Computed values

1. SrMgCdP$_{2}$ (P2$_{1}$/c, No. 14): r2SCAN net moment per formula unit 0.00 μB
2. Y$_{2}$MnO$_{2}$Se$_{2}$ (C2/m, No. 12): r2SCAN net magnetic moment 0.00 μB/formula unit
3. CaMn$_{2}$O$_{4}$ (Fddd, No. 70): HSE06 magnetic moment per formula unit 0.00 μB
4. Ta$_{2}$V$_{4}$O$_{9}$ (P3c1, No. 158): r²SCANh magnetic moment 0.00 μB/formula unit
5. K$_{2}$ZnGe$_{2}$O$_{6}$ (C222$_{1}$, No. 20): r2SCAN magnetic moment per formula unit 0.00 μB
6. Mg$_{2}$HfTiO$_{6}$ (R3, No. 146): r2SCAN net magnetic moment 0.00 μB per formula unit
7. NiAuO$_{2}$ (R$\bar{3}$m, No. 166): r²SCAN+U net magnetic moment 1.2 μB per formula unit
8. Cr5Ge (P-3m1): r2SCAN total magnetic moment 0.00 μB/formula unit
9. RuRhSiAs (Pmn2$_{1}$, No. 31): PBEsol net magnetic moment 0.00 μB per formula unit
10. BaCo$_{2}$GeAs (I4mm, No. 107): r2SCAN net magnetic moment 0.00 μB/formula unit
11. BeAsP (P41212): HSE06 net magnetic moment 0.00 μB/formula unit
12. CaMg$_{3}$CdTe$_{5}$ (P2$_{1}$, No. 4): r²SCAN+rVV10 magnetic moment per formula unit 0.00 μB
13. Mg$_{3}$Ru$_{2}$ (P4$_{1}$32, No. 213): r2SCAN total spin moment per formula unit 0.00 μB
14. Sr$_{3}$La$_{2}$Te$_{2}$O$_{12}$ (P2$_{1}$/c, No. 14): r2SCAN magnetic moment per formula unit 0.00 μB
15. SrCo$_{2}$Ge$_{2}$ (I4/mmm, No. 139): r2SCAN net moment 0.00 μB/formula unit
16. O3-LiVO$_{2}$: HSE06+D3 (remark: in its own antiferromagnetic order) magnetic moment per formula unit 0.00 μB
17. cubic KTaO$_{3}$: PBE magnetic moment per formula unit 0.00 μB
18. TlIn$_{2}$NpI$_{6}$ (R3, No. 146): r²SCAN+rVV10 total magnetic moment per formula unit 4.0 μB
19. Li$_{2}$W$_{2}$O$_{7}$ (P$\bar{1}$, No. 2): r2SCAN net moment 0.00 μB/formula unit
20. PbRu(CN)$_{4}$ (P2$_{1}$, No. 4): r²SCAN+rVV10 total spin moment 0.00 μB/formula unit
21. Mn$_{2}$Pt$_{9}$Cu (P4/mmm, No. 123): r2SCAN total spin moment 0.00 μB per formula unit
22. magnesium copper oxide (MgCuO₂) (#166): HSE03 (remark: another spin order may be lower) net magnetic moment 1.0 μB per formula unit
23. Zn5I2O12 (R-3): r2SCAN magnetic moment 0.00 μB/formula unit
24. Ir5Pd2P3 (Cmcm): r2SCAN magnetic moment per formula unit 0.00 μB
25. LaBi(BO3)2 (Pc): PBE net magnetic moment 0.00 μB per formula unit
26. YCo(BO$_{3}$)$_{2}$ (C2/c, No. 15): r²SCAN+U net magnetic moment 0.00 μB/formula unit
27. NdCu4Ag (F-43m): r²SCAN+rVV10 (remark: 4f moments left out) net moment per formula unit 0.00 μB
28. Mg15ZnGe16Sb31P (P1): HSEsol magnetic moment 0.00 μB/formula unit
29. Sr$_{5}$V$_{2}$BiO$_{10}$ (Cm, No. 8): PBE+U (remark: another spin order may be lower) net moment per formula unit 3.01 μB
30. V$_{2}$SiO$_{4}$ (Fddd, No. 70): r²SCAN+U total magnetic moment per formula unit 0.00 μB
31. BiHfTaO$_{6}$ (P312, No. 149): r2SCAN total magnetic moment 0.00 μB/formula unit
32. TlLuZr$_{3}$S$_{8}$ (Cm, No. 8): r²SCAN+rVV10 net moment 0.00 μB/formula unit